Computed values

| Compound | Symmetry | Functional | Cell volume [Å³] | Number of formula units Z |
|---|---|---|---|---|
| TaNbIrAl3 | P6_3mc | DFT-PBEsol | 182.4 | 2 |